CsPd₂F₅ (Imma, orthorhombic) | DFT (r2SCAN) | energy above hull 0.0 meV/atom | cohesive energy 3.54 eV/atom | density 5.32 g/cm³
IrI₂Br (C2/m, monoclinic) | r2SCAN+rVV10 | energy above hull 7 meV/atom | cohesive energy 3.25 eV/atom | density 7.07 g/cm³ | formation energy with spin-orbit coupling -0.236 eV/atom
PrNdO₂Br₂ (P4mm, tetragonal) | r2SCAN+rVV10 (remark: 4f levels left out) | energy above hull 1 meV/atom | density 6.43 g/cm³
PdF₄ (P2₁2₁2₁, orthorhombic) | DFT (r2SCAN) | energy above hull 47 meV/atom | cohesive energy 2.84 eV/atom | density 4.96 g/cm³
Na₃Nd₂TbSe₆ (C2/m, monoclinic) | r2SCAN+rVV10 (remark: 4f levels left out) | energy above hull 2 meV/atom | density 5.20 g/cm³
AlMoBr₇ (Pc, monoclinic) | r2SCAN+U+rVV10 | energy above hull 109 meV/atom | density 3.76 g/cm³
TlZnBe₃F₉ (P6̄c2, hexagonal) | DFT (r2SCAN) | energy above hull 0.0 meV/atom | cohesive energy 4.74 eV/atom | density 4.17 g/cm³ | formation energy with spin-orbit coupling -3.091 eV/atom
Li2FeCr(PO4)2 (P21/m) | r2SCAN+U | energy above hull 43 meV/atom | density 3.50 g/cm³
Rb₂KPaS₄ (P2/m, monoclinic) | r2SCAN+rVV10 | energy above hull 28 meV/atom | cohesive energy 4.42 eV/atom | density 3.94 g/cm³ | formation energy with spin-orbit coupling -1.709 eV/atom
LiCrGeTe₃ (P2₁/m, monoclinic) | r2SCAN+rVV10 | energy above hull 39 meV/atom | cohesive energy 3.31 eV/atom | density 5.66 g/cm³ | formation energy with spin-orbit coupling -0.483 eV/atom
Sr2ZnSbAs (Cmc21) | r2SCAN+rVV10 | energy above hull 2 meV/atom | cohesive energy 3.37 eV/atom | density 4.90 g/cm³ | formation energy with spin-orbit coupling -1.085 eV/atom
Bi₂MgTiO₆ (P2₁/c, monoclinic) | DFT (r2SCAN) | energy above hull 33 meV/atom | cohesive energy 5.03 eV/atom | density 8.08 g/cm³ | formation energy with spin-orbit coupling -2.133 eV/atom
perovskite RbCoF₃ | r2SCAN+U | energy above hull 0.0 meV/atom | density 4.77 g/cm³; vs expt.: density 4.76 g/cm³ (perovskite)
Rb4CdNp3O12 (Im-3m) | DFT (r2SCAN) | energy above hull 0.0 meV/atom | cohesive energy 5.23 eV/atom | density 7.13 g/cm³ | formation energy with spin-orbit coupling -2.705 eV/atom
Li2CuI4 (P-42m) | r2SCAN+rVV10 | energy above hull 85 meV/atom | cohesive energy 2.65 eV/atom | density 4.17 g/cm³ | formation energy with spin-orbit coupling -0.758 eV/atom
YZnInTe₃ (Pnma, orthorhombic) | r2SCAN+rVV10 | energy above hull 36 meV/atom | cohesive energy 3.61 eV/atom | density 5.85 g/cm³ | formation energy with spin-orbit coupling -0.907 eV/atom
K₂MgHgF₆ (Fm3̄m, cubic) | DFT (r2SCAN) | energy above hull 29 meV/atom | cohesive energy 3.76 eV/atom | density 4.55 g/cm³ | formation energy with spin-orbit coupling -2.842 eV/atom
calcite-type CrBO₃ | r2SCAN+U | energy above hull 0.0 meV/atom | density 4.24 g/cm³
Ra2LuBiO6 (Fm-3m) | DFT (r2SCAN) | energy above hull 0.0 meV/atom | cohesive energy 5.27 eV/atom | density 9.68 g/cm³ | formation energy with spin-orbit coupling -2.566 eV/atom
Ca3P2F (C2/c) | DFT (r2SCAN) | energy above hull 73 meV/atom | cohesive energy 4.30 eV/atom | density 2.50 g/cm³
Nd₄Cu(TeO₃)₅Cl₃ (C2, monoclinic) | DFT (r2SCAN) (remark: 4f levels left out) | energy above hull 0.0 meV/atom | density 5.65 g/cm³ | formation energy with spin-orbit coupling -2.106 eV/atom
Gd₂(CN₂)NI (Cmmm, orthorhombic) | DFT (r2SCAN) | energy above hull 0.0 meV/atom | cohesive energy 5.79 eV/atom | density 6.71 g/cm³ | formation energy with spin-orbit coupling -1.321 eV/atom
PbSe (P6₃mc, hexagonal) | r2SCAN+rVV10 | energy above hull 56 meV/atom | cohesive energy 3.52 eV/atom | density 8.03 g/cm³ | formation energy with spin-orbit coupling -0.514 eV/atom; vs expt.: PbSe (Fm-3m): cohesive energy 523 kJ/mol (heats of formation), density 8.1 g/cm³ (300 K), formation enthalpy -102.9 kJ/mol (298 K)
Li₄PmTm₃Te₈ (R3̄m, rhombohedral) | r2SCAN+rVV10 (remark: 4f levels left out) | energy above hull 5 meV/atom | density 6.27 g/cm³ | formation energy with spin-orbit coupling -1.493 eV/atom
Ba₂AlCr₂F₁₁ (P3₂, trigonal) | r2SCAN+U | energy above hull 31 meV/atom | density 4.55 g/cm³
K₄Y₃InS₈ (R3̄m, rhombohedral) | r2SCAN+rVV10 | energy above hull 23 meV/atom | cohesive energy 4.67 eV/atom | density 3.29 g/cm³
C₁₁H₁₀Cl₄N₂Pd (P1̄, triclinic) | r2SCAN+rVV10 | energy above hull 242 meV/atom | cohesive energy 4.72 eV/atom | density 2.08 g/cm³
Cs₃Tl₃CdBr₈ (R3̄m, rhombohedral) | r2SCAN+rVV10 | energy above hull 68 meV/atom | cohesive energy 2.87 eV/atom | density 4.65 g/cm³ | formation energy with spin-orbit coupling -1.326 eV/atom
YIrO4 (P21/c) | DFT (r2SCAN) | energy above hull 11 meV/atom | cohesive energy 5.87 eV/atom | density 7.88 g/cm³ | formation energy with spin-orbit coupling -2.131 eV/atom | cohesive energy with spin-orbit coupling 5.77 eV/atom
NaPuWO4(SeO4) (I-4) | r2SCAN+U | energy above hull 55 meV/atom | density 6.88 g/cm³
C₉H₁₀N₃O₉Sm (P1̄, triclinic) | r2SCAN+rVV10 (remark: 4f levels left out) | energy above hull 159 meV/atom | density 2.35 g/cm³
Cs2NaAsF6 (Fm-3m) | DFT (r2SCAN) | energy above hull 52 meV/atom | cohesive energy 3.75 eV/atom | density 4.55 g/cm³